DFT results

formula & space group & system & functional & binding energy of a single interstitial H atom [eV] & ΔV on adding one H atom [Å^3] & H-induced change in net cell magnetic moment (one atom added) [μ_B] \\
\hline
Sc4SbTe3 & I4/mmm & interstitial H & r²SCAN+rVV10 & -0.19 & 4.1 & 0.35 \\